When ordered AgTe0.5SeS0.5 (space group Cc) is calculated with r2SCAN+rVV10, the elastic constant (C44) is 14.2 GPa, the elastic constant (C55) is 9.7 GPa, the elastic constant (C66) is 13.6 GPa, the elastic constant (C15) is 5.0 GPa, the elastic constant (C25) is 12.2 GPa and the elastic constant (C35) is 13.1 GPa. We ran DFT (r2SCAN) on NbSb3O8 (space group Pc) and found that its elastic constant (C44) is 57.5 GPa, its elastic constant (C55) is 41.0 GPa, its elastic constant (C66) is 104 GPa, its elastic constant (C15) is -0.8 GPa, its elastic constant (C25) is 9.8 GPa and its elastic constant (C35) is -0.8 GPa. When CuAu2AlTe4 (space group I-42m) is calculated with r2SCAN+rVV10, the elastic constant (C11) is 67.7 GPa, the elastic constant (C12) is 58.0 GPa, the elastic constant (C13) is 57.4 GPa, the elastic constant (C33) is 84.2 GPa, the elastic constant (C44) is 20.9 GPa and the elastic constant (C66) is 19.6 GPa. When Na2Zn3F8 (space group C2/m) is calculated with DFT (r2SCAN), the elastic constant (C11) is 78.8 GPa, the elastic constant (C12) is 32.3 GPa, the elastic constant (C13) is 39.8 GPa, the elastic constant (C22) is 101 GPa, the elastic constant (C23) is 48.6 GPa and the elastic constant (C33) is 89.8 GPa. When Sr2InSbO6 (space group C2/m) is calculated with DFT (r2SCAN), the elastic constant (C44) is 45.7 GPa, the elastic constant (C55) is 80.1 GPa, the elastic constant (C66) is 42.8 GPa, the elastic constant (C15) is -4.1 GPa, the elastic constant (C25) is -5.6 GPa and the elastic constant (C35) is -13.1 GPa. We ran DFT (r2SCAN) on VMnNi6 (space group P4/mmm) and found that its elastic constant (C11) is 294 GPa, its elastic constant (C12) is 166 GPa, its elastic constant (C13) is 165 GPa, its elastic constant (C33) is 296 GPa, its elastic constant (C44) is 141 GPa and its elastic constant (C66) is 145 GPa. When La2Br5 (space group P21/m) is calculated with r2SCAN+rVV10, the elastic constant (C44) is 19.6 GPa, the elastic constant (C55) is 18.4 GPa, the elastic constant (C66) is 16.8 GPa, the elastic constant (C15) is -1.7 GPa, the elastic constant (C25) is -2.4 GPa and the elastic constant (C35) is -9.2 GPa. When LaAu2InGe (space group P4/nmm) is calculated with DFT (r2SCAN), the elastic constant (C11) is 142 GPa, the elastic constant (C12) is 45.9 GPa, the elastic constant (C13) is 84.7 GPa, the elastic constant (C33) is 134 GPa, the elastic constant (C44) is 44.2 GPa and the elastic constant (C66) is 32.9 GPa.